Computed values

Task: estimate the G0W0 from HSE06 result for K2PtCl6-type K2SiH6 (start: HSE06).
Answer: lowest direct HSE06+G0W0 bandgap 5.50 eV and minimum direct gap minus fundamental gap (G0W0 on HSE06) 0.45 eV

Task: estimate the G0W0 from HSE06 result for cubic CsHgCl3 (space group Pm-3m, #221) (start: HSE06).
Answer: lowest direct HSE06+G0W0 bandgap 3.01 eV and minimum direct gap minus fundamental gap (G0W0 on HSE06) 1.61 eV

Q: What does G0W0 from HSE06 give for AgHg2InTe4 (space group I-42m, #121) (start: HSE06)?
A: The lowest direct HSE06+G0W0 bandgap is 0.59 eV and the minimum direct gap minus fundamental gap (G0W0 on HSE06) is 0.00 eV.

Q: What does G0W0 from HSE06 give for Sc2CF2 (space group R-3m, #166) (start: HSE06)?
A: The lowest direct HSE06+G0W0 bandgap is 2.84 eV and the minimum direct gap minus fundamental gap (G0W0 on HSE06) is 0.48 eV.

Q: What does G0W0 from HSE06 give for K2CS3·2H2O (space group P1, #1)?
A: The lowest direct HSE06+G0W0 bandgap is 4.48 eV and the minimum direct gap minus fundamental gap (G0W0 on HSE06) is 0.02 eV.